GGA-PBE predicts that hexagonal Ta2Ga (space group P63/mmc) has a unit cell volume of 102.3 Å³ and a number of atoms in the cell of 6. GGA-PBE predicts that hexagonal HgCdTe2 (space group P63mc) has a unit cell volume of 292.9 Å³ and a number of formula units Z of 2. r²SCAN predicts that orthorhombic LaPd2VO6 (space group Pnma) has a unit cell volume of 573.2 Å³ and a number of formula units Z of 4. r²SCAN gives Mo (space group I4/mmm) a unit cell volume (2 atoms) of 32.01 Å³. r²SCAN gives cubic Rh2InAl (space group Fm-3m) a conventional cell volume (16 atoms) of 238.7 Å³. r²SCAN predicts that monoclinic Mg2Ni2Si3 (space group C2/m) has a unit cell volume (Z = 2) of 194.2 Å³. r2SCAN+rVV10 gives orthorhombic LaRuH4 (space group Cmcm) a unit cell volume (24 atoms) of 243.6 Å³ and a volume per atom of 10.15 Å³. r2SCAN+rVV10 predicts that cubic BaSnO3 (space group Pm-3m) has a volume of the unit cell of 69.85 Å³ and a number of formula units Z of 1. GGA-PBEsol predicts that Ta3W6NbMo2 (space group Immm) has a cell volume of 387.2 Å³ and a number of atoms in the cell of 24. GGA-PBEsol predicts that rhombohedral Ti3C2 (space group R3m) has a volume of the conventional unit cell (hexagonal axes) of 177.3 Å³ and a number of atoms in the cell of 15. AM05 gives orthorhombic CuSbTe (space group Pmn21) a conventional cell volume of 139.5 Å³ and a number of atoms in the cell of 6. HSE03 predicts that CaMgPH (space group R-3m) has a volume of the conventional unit cell (hexagonal axes, 24 atoms) of 445.6 Å³.